Computed values

## AgCrTeF$_2$ [P4/mmm, no. 123]
r²SCAN results
vibrational entropy (50 K): 26.0 J/(mol K)
vibrational entropy (100 K): 65.5 J/(mol K)
vibrational entropy (200 K): 127.5 J/(mol K)
vibrational entropy (298 K): 171.0 J/(mol K)
vibrational entropy (600 K): 254.0 J/(mol K)
vibrational entropy (1000 K): 316.5 J/(mol K)

## CrBON [Pmc2$_1$, no. 26]
r²SCAN results
vibrational entropy (50 K): 1.2 J/(mol K)
vibrational entropy (100 K): 6.4 J/(mol K)
vibrational entropy (200 K): 24.4 J/(mol K)
vibrational entropy (298 K): 44.4 J/(mol K)
vibrational entropy (600 K): 95.6 J/(mol K)
vibrational entropy (1000 K): 141.6 J/(mol K)

## AgMg2F5 [Cmcm]
r²SCAN results
vibrational entropy (50 K): 18.4 J/(mol K)
vibrational entropy (100 K): 55.2 J/(mol K)
vibrational entropy (200 K): 131.2 J/(mol K)
vibrational entropy (298 K): 193.6 J/(mol K)
vibrational entropy (600 K): 320.8 J/(mol K)
vibrational entropy (1000 K): 420.0 J/(mol K)

## C$_9$H$_9$Br$_2$CuN$_2$ [C2/m, no. 12]
r2SCAN+rVV10 results
vibrational entropy (50 K): 53 J/(mol K)
vibrational entropy (100 K): 122 J/(mol K)
vibrational entropy (200 K): 228 J/(mol K)
vibrational entropy (298 K): 310 J/(mol K)
vibrational entropy (600 K): 520 J/(mol K)
vibrational entropy (1000 K): 729 J/(mol K)

## SrRuOsO$_6$ [P312, no. 149]
r²SCAN results
vibrational entropy (50 K): 16.2 J/(mol K)
vibrational entropy (100 K): 50.4 J/(mol K)
vibrational entropy (200 K): 121.5 J/(mol K)
vibrational entropy (298 K): 182.7 J/(mol K)
vibrational entropy (600 K): 317.7 J/(mol K)
vibrational entropy (1000 K): 426.6 J/(mol K)

## CsH2PO4 [P21]
r²SCAN results
vibrational entropy (50 K): 32.8 J/(mol K)
vibrational entropy (100 K): 69.6 J/(mol K)
vibrational entropy (200 K): 123.2 J/(mol K)
vibrational entropy (298 K): 163.2 J/(mol K)
vibrational entropy (600 K): 256.0 J/(mol K)
vibrational entropy (1000 K): 340.0 J/(mol K)

## FeSc(AsO4)2 [I-4m2]
r2SCAN+U results
vibrational entropy (50 K): 10 J/(mol K)
vibrational entropy (100 K): 48 J/(mol K)
vibrational entropy (200 K): 140 J/(mol K)
vibrational entropy (298 K): 218 J/(mol K)
vibrational entropy (600 K): 391 J/(mol K)
vibrational entropy (1000 K): 534 J/(mol K)

## Sm$_3$MnGaS$_7$ [P6$_3$, no. 173]
r²SCAN results
vibrational entropy (50 K): 40 J/(mol K)
vibrational entropy (100 K): 122 J/(mol K)
vibrational entropy (200 K): 271 J/(mol K)
vibrational entropy (298 K): 376 J/(mol K)
vibrational entropy (600 K): 576 J/(mol K)
vibrational entropy (1000 K): 727 J/(mol K)

## Ca2ZrSe4 [Pbam]
r2SCAN+rVV10 results
vibrational entropy (50 K): 32.2 J/(mol K)
vibrational entropy (100 K): 95.2 J/(mol K)
vibrational entropy (200 K): 193.9 J/(mol K)
vibrational entropy (298 K): 259.0 J/(mol K)
vibrational entropy (600 K): 378.0 J/(mol K)
vibrational entropy (1000 K): 466.9 J/(mol K)

## huntite-type dysprosium aluminium borate (DyAl3(BO3)4)
r²SCAN results
vibrational entropy (50 K): 10 J/(mol K)
vibrational entropy (100 K): 42 J/(mol K)
vibrational entropy (200 K): 138 J/(mol K)
vibrational entropy (298 K): 236 J/(mol K)
vibrational entropy (600 K): 484 J/(mol K)
vibrational entropy (1000 K): 710 J/(mol K)

## Ag$_3$TaSe$_3$S [R3m, no. 160]
r2SCAN+rVV10 results
vibrational entropy (50 K): 68.8 J/(mol K)
vibrational entropy (100 K): 144.8 J/(mol K)
vibrational entropy (200 K): 255.2 J/(mol K)
vibrational entropy (298 K): 328.8 J/(mol K)
vibrational entropy (600 K): 464.8 J/(mol K)
vibrational entropy (1000 K): 565.6 J/(mol K)

## LaCuIn [P$\bar{6}$2m, no. 189]
r²SCAN results
vibrational entropy (50 K): 20.4 J/(mol K)
vibrational entropy (100 K): 56.4 J/(mol K)
vibrational entropy (200 K): 103.2 J/(mol K)
vibrational entropy (298 K): 132.0 J/(mol K)
vibrational entropy (600 K): 183.6 J/(mol K)
vibrational entropy (1000 K): 221.7 J/(mol K)

## parawollastonite (calcium metasilicate) (CaSiO3)
r²SCAN results
vibrational entropy (50 K): 3.5 J/(mol K)
vibrational entropy (100 K): 17.5 J/(mol K)
vibrational entropy (200 K): 51.5 J/(mol K)
vibrational entropy (298 K): 81.5 J/(mol K)
vibrational entropy (600 K): 150.5 J/(mol K)
vibrational entropy (1000 K): 209.0 J/(mol K)
experiment: CaSiO3 (wollastonite, P-1): standard entropy 81.7 J/(mol K) (298.15 K)

## Sr$_2$ZnPN [P2$_1$/m, no. 11]
r²SCAN results
vibrational entropy (50 K): 14.5 J/(mol K)
vibrational entropy (100 K): 50.0 J/(mol K)
vibrational entropy (200 K): 111.0 J/(mol K)
vibrational entropy (298 K): 154.0 J/(mol K)
vibrational entropy (600 K): 236.0 J/(mol K)
vibrational entropy (1000 K): 299.0 J/(mol K)

## Cu$_2$HgGeSe$_3$S [Cm, no. 8]
r²SCAN results
vibrational entropy (50 K): 53.6 J/(mol K)
vibrational entropy (100 K): 126.4 J/(mol K)
vibrational entropy (200 K): 236.8 J/(mol K)
vibrational entropy (298 K): 310.4 J/(mol K)
vibrational entropy (600 K): 445.6 J/(mol K)
vibrational entropy (1000 K): 546.4 J/(mol K)

## Y$_6$SbO$_{12}$ [R$\bar{3}$, no. 148]
r²SCAN results
vibrational entropy (50 K): 21 J/(mol K)
vibrational entropy (100 K): 89 J/(mol K)
vibrational entropy (200 K): 251 J/(mol K)
vibrational entropy (298 K): 390 J/(mol K)
vibrational entropy (600 K): 684 J/(mol K)
vibrational entropy (1000 K): 918 J/(mol K)

## rocksalt yttrium mononitride (YN) [Fm$\bar{3}$m, no. 225]
r²SCAN results
vibrational entropy (50 K): 1.6 J/(mol K)
vibrational entropy (100 K): 9.2 J/(mol K)
vibrational entropy (200 K): 27.4 J/(mol K)
vibrational entropy (298 K): 42.6 J/(mol K)
vibrational entropy (600 K): 74.0 J/(mol K)
vibrational entropy (1000 K): 98.8 J/(mol K)
experiment: standard entropy 37.7 J/(mol K) (298 K)

## HgCdTe$_2$ [P$\bar{4}$m2, no. 115]
r2SCAN+rVV10 results
vibrational entropy (50 K): 53.2 J/(mol K)
vibrational entropy (100 K): 102.8 J/(mol K)
vibrational entropy (200 K): 165.6 J/(mol K)
vibrational entropy (298 K): 204.4 J/(mol K)
vibrational entropy (600 K): 273.2 J/(mol K)
vibrational entropy (1000 K): 324.0 J/(mol K)

## CrN [Cmcm]
r²SCAN results
vibrational entropy (50 K): 0.4 J/(mol K)
vibrational entropy (100 K): 3.4 J/(mol K)
vibrational entropy (200 K): 15.0 J/(mol K)
vibrational entropy (298 K): 27.2 J/(mol K)
vibrational entropy (600 K): 55.8 J/(mol K)
vibrational entropy (1000 K): 79.8 J/(mol K)
experiment: CrN (Fm-3m): standard entropy 37.4 J/(mol K) (298 K)

## Zr$_2$ON$_2$ [I4/mmm, no. 139]
r²SCAN results
vibrational entropy (50 K): 6.0 J/(mol K)
vibrational entropy (100 K): 23.0 J/(mol K)
vibrational entropy (200 K): 61.0 J/(mol K)
vibrational entropy (298 K): 94.5 J/(mol K)
vibrational entropy (600 K): 168.0 J/(mol K)
vibrational entropy (1000 K): 228.5 J/(mol K)

## Ca$_3$Ga$_2$Si$_3$O$_{12}$ garnet
r²SCAN results
vibrational entropy (50 K): 8 J/(mol K)
vibrational entropy (100 K): 48 J/(mol K)
vibrational entropy (200 K): 172 J/(mol K)
vibrational entropy (298 K): 290 J/(mol K)
vibrational entropy (600 K): 570 J/(mol K)
vibrational entropy (1000 K): 806 J/(mol K)

## SrPtRuO6 [P312]
r²SCAN results
vibrational entropy (50 K): 18.0 J/(mol K)
vibrational entropy (100 K): 54.9 J/(mol K)
vibrational entropy (200 K): 128.7 J/(mol K)
vibrational entropy (298 K): 190.8 J/(mol K)
vibrational entropy (600 K): 326.7 J/(mol K)
vibrational entropy (1000 K): 436.5 J/(mol K)

## SrSnSi$_3$O$_9$ [P$\bar{6}$c2, no. 188]
r²SCAN results
vibrational entropy (50 K): 17 J/(mol K)
vibrational entropy (100 K): 59 J/(mol K)
vibrational entropy (200 K): 150 J/(mol K)
vibrational entropy (298 K): 231 J/(mol K)
vibrational entropy (600 K): 419 J/(mol K)
vibrational entropy (1000 K): 582 J/(mol K)

## Hf$_2$ZrNi$_4$As$_4$ [Pm, no. 6]
r²SCAN results
vibrational entropy (50 K): 29 J/(mol K)
vibrational entropy (100 K): 111 J/(mol K)
vibrational entropy (200 K): 255 J/(mol K)
vibrational entropy (298 K): 355 J/(mol K)
vibrational entropy (600 K): 540 J/(mol K)
vibrational entropy (1000 K): 680 J/(mol K)